Computed values

At the r2SCAN level, orthorhombic Ga2Sc3Y (Pmc21) shows a magnetisation of 0.19 T and a spin polarisation at Fermi level of 73 %.